r2SCAN predicts that Ti2Co3Zn (P4/mmm) has a cohesion energy of 4.48 eV atom⁻¹, an electronic density of states at the Fermi level N(EF) of 0.58 per eV per atom, a bare Sommerfeld coefficient of 8.22 mJ/(mol K²) and a calculated density of 7.36 g/cm^3.
r2SCAN gives Yb2Cu2In (P4/mbm) a cohesion energy of 3.21 eV atom⁻¹, an electronic density of states at the Fermi level N(EF) of 0.89 per eV per atom, a bare Sommerfeld coefficient of 10.45 mJ/(mol K²), a calculated density of 9.32 g/cm^3 and a SOC-corrected formation energy of -0.383 eV atom⁻¹.
r2SCAN gives Cr5Rh6Ir (Immm) a cohesion energy of 4.93 eV atom⁻¹, an electronic density of states at the Fermi level N(EF) of 0.82 per eV per atom, a bare Sommerfeld coefficient of 23.2 mJ/(mol K²), a calculated density of 10.88 g/cm^3 and a SOC-corrected formation energy of -0.167 eV atom⁻¹.
r²SCAN+rVV10 gives Li4PaNp3Te8 (R-3m) a cohesion energy of 4.23 eV atom⁻¹, an electronic density of states at the Fermi level N(EF) of 0.22 per eV per atom, a bare Sommerfeld coefficient of 8.3 mJ/(mol K²) and a calculated density of 7.02 g/cm^3.